Compound, Symmetry, Functional, Result
orthorhombic HoCoSn, No. 62, DFT (r2SCAN), "ratio of the two largest principal plasma energies (smaller/larger) 0.96; fraction of incident solar radiation absorbed by a flat surface 52 %; T_vis (daylight, 10 nm thick film) 31 %; negative of the ratio of the real to the imaginary part of the permittivity at 250 nm 0.124; R(250 nm) 43 %; difference in %R between polarizations (λ = 250 nm) 8 points"
orthorhombic TiMo, No. 65, DFT (r2SCAN), "ratio of the two largest principal plasma energies (smaller/larger) 0.99; fraction of incident solar radiation absorbed by a flat surface 33 %; T_vis (daylight, 200 nm thick film) 0.00 %; negative of the ratio of the real to the imaginary part of the permittivity at 555 nm 0.25; R(555 nm) 60 %; difference in %R between polarizations (λ = 555 nm) 8 points"
D022 titanium trialuminide, -, DFT (r2SCAN), "ratio of the two largest principal plasma energies (smaller/larger) 1; fraction of incident solar radiation absorbed by a flat surface 47 %; T_vis (daylight, 200 nm thick film) 0.00 %; negative of the ratio of the real to the imaginary part of the permittivity at 555 nm 0.00; R(555 nm) 57 %; difference in %R between polarizations (λ = 555 nm) 5 points"
Ti8Si, I4/mmm, DFT (r2SCAN), "ratio of the two largest principal plasma energies (smaller/larger) 0.94; fraction of incident solar radiation absorbed by a flat surface 39 %; T_vis (daylight, 200 nm thick film) 0.00 %; negative of the ratio of the real to the imaginary part of the permittivity at 555 nm 0.00; R(555 nm) 51 %; difference in %R between polarizations (λ = 555 nm) 4 points"